r2SCAN meta-GGA predicts that Ba8Pt2AuIn (space group P2/m) has a mean Bader charge (Ba) of 0.96 e, a mean Bader charge (Pt) of -1.94 e, a mean Bader charge (Au) of -1.71 e and a mean Bader charge (In) of -2.07 e.